Hg₈Mg₂S₉Se [No. 115]
functional: r2SCAN+rVV10
unit cell volume: 505.4 Å³
number of formula units Z: 1

ScAlRu2 [Fm-3m]
functional: PET-OMAD-S (machine-learned potential)
unit cell volume (Z = 4): 232.0 Å³
volume per atom: 14.50 Å³

LiThSnP3 [P-3m1]
functional: r2SCAN+rVV10
unit cell volume (Z = 2): 294.1 Å³

CePt₂Si₂ (cerium platinum silicide) [No. 129]
functional: SevenNet-l3i5 (machine-learned potential)
unit cell volume (Z = 2): 178.6 Å³
volume per atom: 17.86 Å³

intermetallic Ti₂TcGa [No. 123]
functional: r2SCAN meta-GGA
unit cell volume (4 atoms): 60.68 Å³

ordered CoGe₀.₂₅Si₀.₇₅ [No. 146]
functional: SCAN
unit cell volume (hexagonal axes, 24 atoms): 258.2 Å³

ordered Hf₀.₅Zr₀.₅C [No. 166]
functional: PET-OMAD-S (machine-learned potential)
unit cell volume (hexagonal axes, 24 atoms): 299.6 Å³

Ca₂MnIrO₆ (calcium manganese iridium oxide) [No. 14]
functional: r2SCAN meta-GGA
unit cell volume: 218.4 Å³
number of formula units Z: 2

Pd2Si3 [P63/mmc]
functional: HSE06 hybrid DFT
unit cell volume: 155.9 Å³
number of atoms in the cell: 10

Al₅Ga₇C₃ (aluminum gallium carbide) [No. 1]
functional: DFT (PBE)
unit cell volume: 296.4 Å³
number of formula units Z: 1
volume per atom: 19.76 Å³

Mg₂ZnO₃ (magnesium zinc oxide) [No. 11]
functional: SevenNet-l3i5+D3(BJ) (machine-learned potential)
unit cell volume: 114.4 Å³
number of atoms in the cell: 12

Be₂Lu₂O₇Si [No. 113]
functional: r2SCAN+rVV10
unit cell volume: 241.9 Å³
number of atoms in the cell: 24

ZrI₃ (zirconium iodide) [No. 59]
functional: revPBE
remark: it relaxed far from the starting structure
unit cell volume (Z = 4): 1147 Å³

Ba₂YCu₃O₇ (barium yttrium copper oxide) [No. 47]
functional: BEEF-vdW
unit cell volume: 180.6 Å³
number of atoms in the cell: 13

GeO₁₄Sc₄Si₃ [No. 6]
functional: r2SCAN+rVV10
unit cell volume (22 atoms): 248.3 Å³

CdSn₄Te₅ (cadmium tin telluride) [No. 87]
functional: PET-OMAD-S (machine-learned potential)
unit cell volume (Z = 2): 601.5 Å³
volume per atom: 30.07 Å³